Computed values

Task: estimate the PET-OMAD-S (machine-learned potential) result for Sc4GaN5 [I4/mmm].
Answer: volume of the unit cell 217.0 Å³ and number of formula units Z 2

Q: What does DFT (r2SCAN) give for CaZnHf2N4 [Cmcm]?
A: The volume of the unit cell (Z = 4) is 400.0 Å³.

Q: What does AM05 give for NaIn2BiI6 [R3]?
A: The volume of the unit cell (hexagonal axes) is 1276 Å³, the number of atoms in the cell is 30 and the volume per atom is 42.53 Å³.

Task: estimate the DFT (r2SCAN) result for K3Mn2P2F [I4/mmm].
Answer: volume of the unit cell (16 atoms) 364.6 Å³

Q: What does DFT-PBE give for WMoCuAl5 [P4/mmm]?
A: The volume of the unit cell is 118.5 Å³ and the number of formula units Z is 1.

Task: estimate the MACE-MPA-0 (machine-learned potential) result for Li3Ti2SbO6 [C2/m] (remark: doubtful: it relaxed to a cell whose proportions differ from the given one's by over 8%).
Answer: volume of the unit cell 247.5 Å³ and number of formula units Z 2

Task: estimate the PET-OMat-S (machine-learned potential) result for Ti2V2Si4As3P [I4mm].
Answer: volume of the unit cell 358.6 Å³, number of formula units Z 2 and volume per atom 14.94 Å³

Q: What does PET-MAD-S 1.6 (machine-learned potential) give for K2MgI4 [I4/mmm]?
A: The volume of the unit cell is 589.2 Å³ and the number of atoms in the cell is 14.

Task: estimate the r2SCAN+D3(BJ) result for AlB5N5P [P3m1].
Answer: volume of the unit cell (12 atoms) 110.0 Å³

Q: What does OFR2 give for RuAu [Fddd]?
A: The volume of the unit cell (16 atoms) is 241.3 Å³.

Q: What does DFT (r2SCAN) give for LuScOs4 [P63mc]?
A: The volume of the unit cell is 203.3 Å³ and the number of formula units Z is 2.

Q: What does BEEF-vdW give for Rb [I4/mmm]?
A: The volume of the unit cell (2 atoms) is 187.7 Å³ and the volume per atom is 93.83 Å³.

Q: What does DFT (LDA) give for TaNbO5 [Pm]?
A: The volume of the unit cell (Z = 1) is 94.78 Å³.

Q: What does DFT (r2SCAN) give for TaCo4Pd [F-43m]?
A: The volume of the unit cell (24 atoms) is 299.5 Å³ and the volume per atom is 12.48 Å³.

Task: estimate the MACE-MPA-0 (machine-learned potential) result for CoCu3Al8 [C2].
Answer: volume of the unit cell 349.5 Å³ and number of atoms in the cell 24

Task: estimate the MACE-MPA-0 (machine-learned potential) result for Ta4Ir5 [I4/mmm].
Answer: volume of the unit cell 283.4 Å³ and number of atoms in the cell 18